Simulation summary

Calculations on C20H14F4O4 [P-1] with r²SCAN+rVV10 yield a m_e* of 9.00 m₀.